Simulation summary

formula  space group  case  theory  result
Na3Mg2OsO6  C2/m  -  r2SCAN  energy above the hull (EAH) 0.0 meV atom⁻¹; E_coh 4.73 eV atom⁻¹; ρ_calc 5.21 g cm⁻³; formation energy with SOC -2.084 eV atom⁻¹
LiMgVO4  Cmcm  -  B3LYP  formation energy from the elements -2.8 eV atom⁻¹
ScHf2N3  P-3m1  point defect Bi_Hf, 1 out of 8  HSE06  near-Fermi-level density of states (DOS, window half-width ≈ 0.4 eV) 0.206 states/eV per atom
Al3O3N  R-3m  -  r2SCAN  frequency of the most intense IR-active phonon 455 cm^-1; integrated intensity of the strongest infrared absorption band 1312 km/mol; total intensity of the IR-active modes 6293 km/mol; maximum polar-mode LO frequency ω_LO 999 cm^-1